SrGeN2 (space group I-42d) by r²SCAN -> electron effective mass in the ab plane 0.32 m0, electron effective mass along [001] 0.29 m0
RbBaTaS4 (space group Pnma) by r2SCAN+rVV10 -> me*[010] 1.1 m0, electron effective mass along [001] 3.7 m0, electron m* (∥ a) 6.7 m0
Ag3RuBr2F6 (space group C2/m) by r²SCAN -> me* at 15° from [101] 7.4 m0, me*[010] 16 m0
K2Er2HfSe6 (space group C2/m) by r2SCAN+rVV10 -> me*[010] 0.37 m0, me* (⊥ bc) 0.67 m0, electron effective mass along [001] 1.4 m0
K3PdCl5 (space group P4/mbm) by r2SCAN+rVV10 -> electron effective mass in the ab plane 19 m0, electron effective mass along [001] 2.4 m0
C18H24MgN2O10 (space group P-1) by r2SCAN+rVV10 -> effective mass of conduction electrons along a direction inclined 7° to the reciprocal lattice vector a* 5.6 m0, me* at 7° from [01−1] 12 m0, me* at 5° from [011] 30 m0
RbBa2NpS5 (space group Immm) by r2SCAN+rVV10 -> electron m* (∥ a) 1.1 m0, electron effective mass along [001] 33 m0
La3YSc4O12 (space group Pm) by r²SCAN -> me* at 16° from [101] 1.2 m0, me*[010] 1.3 m0, me* at 18° from [10−1] 4.2 m0